Simulation summary

Calculations on Bi2In2Te5 (P-3m1) with rev-vdW-DF2 yield a monolayer ionization potential of 4.79 eV, a vacuum level difference across the freestanding monolayer of 0.00 eV, a calculated band gap increase from bulk to freestanding monolayer of 0.00 eV and a total magnetic moment per area of an isolated single layer of 0 μB per nm².